Simulation summary

HSE06 gives Ti3VSi2N2 (P-3m1) an electronic density of states near the Fermi level (within about 0.4 eV) of 0.349 states/eV per atom.